Simulation summary

L12 Fe₃Ge was studied in PBEsol, where its unit cell volume equals 46.03 Å³ and its number of formula units Z equals 1.

AgIn₂ (space group I4/mcm) was studied in PBE, where its unit cell volume (12 atoms) equals 300.3 Å³.

Within PBEsol, In₂GaAlAs₄ (space group I4̄) is found to have a unit cell volume of 404.4 Å³, a number of formula units Z of 2 and a volume per atom of 25.28 Å³.

Within r2SCAN, Mo (space group Im-3m) is found to have a unit cell volume of 31.28 Å³ and a number of atoms in the cell of 2.

Within rev-vdW-DF2, Sb₂Se₂Te (space group R3m) is found to have a unit cell volume (hexagonal axes, Z = 3) of 432.3 Å³ and a volume per atom of 28.82 Å³.

MnCu (space group P4/nmm) was studied in r2SCAN+rVV10, where its unit cell volume equals 102.2 Å³ and its number of atoms in the cell equals 8.

Within PBEsol, Ta3V3N10 (space group Amm2) is found to have a unit cell volume (Z = 2) of 371.5 Å³ and a volume per atom of 11.61 Å³.

ZrWTe4 (space group P-6m2) was studied in r2SCAN+rVV10, where its unit cell volume equals 169.4 Å³ and its number of formula units Z equals 1.

Within r2SCAN, BaSi₂O₅ (space group P2₁/c) is found to have a unit cell volume of 376.3 Å³ and a number of formula units Z of 4.

IrP3H6 (space group R32) was studied in r2SCAN, where its unit cell volume (hexagonal axes, Z = 6) equals 651.6 Å³.

Sr₂ZrTiN₄ (space group P4/nmm) was studied in HSEsol, where its unit cell volume (16 atoms) equals 244.3 Å³.

Within PBEsol, Ba₂AsVN₄ (space group P4mm) is found to have a unit cell volume (8 atoms) of 124.1 Å³.

Within r2SCAN, Ti₂TaGe₂ (space group P4/mbm) is found to have a unit cell volume of 160.1 Å³ and a number of formula units Z of 2.

Within MACE-MPA-0+D3(BJ) (machine-learned potential), HfGeO4 (space group Cmmm) is found to have a unit cell volume (12 atoms) of 132.3 Å³.

Within r2SCAN, Tl (space group Fm3̄m) is found to have a unit cell volume of 119.2 Å³, a number of atoms in the cell of 4 and a volume per atom of 29.80 Å³.

KMn2SbSe (space group Cmcm) was studied in r2SCAN+rVV10, where its unit cell volume equals 527.4 Å³, its number of formula units Z equals 4 and its volume per atom equals 26.37 Å³.

Within PET-OMAD-S (machine-learned potential), SnSi₂O₆ (space group C222) is found to have a unit cell volume (18 atoms) of 291.9 Å³ and a volume per atom of 16.21 Å³.

Within r2SCAN, SmMn₄Al₈ (space group I4/mmm) is found to have a unit cell volume of 407.7 Å³ and a number of atoms in the cell of 26.

Within r2SCAN, RuNiPt₆ (space group I4/mmm) is found to have a unit cell volume (16 atoms) of 233.0 Å³ and a volume per atom of 14.56 Å³.

PdAg₂S (space group Cmcm) was studied in r2SCAN, where its unit cell volume (16 atoms) equals 277.9 Å³ and its volume per atom equals 17.37 Å³.

Li₂CrGeO₅ (space group Pmn2₁) was studied in PBE+U, where its unit cell volume equals 196.6 Å³, its number of atoms in the cell equals 18 and its volume per atom equals 10.92 Å³.

Within PBEsol, Pd₅PtPb₁₄ (space group I4mm) is found to have a unit cell volume (40 atoms) of 982.9 Å³.

Bi₃Se₄ (space group R3̄m) was studied in optB86b-vdW, where its unit cell volume (hexagonal axes) equals 608.6 Å³ and its number of formula units Z equals 3.

Co3Ni5 (space group Cmmm) was studied in PBEsol, where its unit cell volume equals 166.3 Å³ and its number of formula units Z equals 2.

trirutile Cr₂TeO₆ was studied in r2SCAN+rVV10, where its unit cell volume (18 atoms) equals 185.8 Å³ and its volume per atom equals 10.32 Å³.

Within r2SCAN, Mn₂Nb(CN)₈ (space group P422) is found to have a unit cell volume (Z = 1) of 412.1 Å³ and a volume per atom of 21.69 Å³.

SrPd₂Al₉ (space group P6/mmm) was studied in r2SCAN, where its unit cell volume (12 atoms) equals 229.0 Å³.

ScNb5Ru6 (space group P2/m) was studied in r2SCAN, where its unit cell volume equals 189.5 Å³, its number of formula units Z equals 1 and its volume per atom equals 15.79 Å³.

Cu2BeSnTe4 (space group I-4) was studied in HSE06+D3, where its unit cell volume equals 411.7 Å³ and its number of atoms in the cell equals 16.

Within HISS, Y6SnGeC2 (space group Fm-3m) is found to have a unit cell volume of 906.4 Å³ and a number of formula units Z of 4.

CdHg₂Zn₂S₅ (space group I4̄m2) was studied in Stillinger-Weber (force field), where its unit cell volume equals 455.7 Å³ and its number of formula units Z equals 2.

CaPbTi2O6 (space group P4/mmm) was studied in SevenNet-l3i5 (machine-learned potential), where its unit cell volume (10 atoms) equals 121.1 Å³ and its volume per atom equals 12.11 Å³.